First-principles data

According to DFT (r2SCAN), monoclinic BaWAs₃ [C2/m] has an average first-shell bond length around the As site of 2.473 angstrom.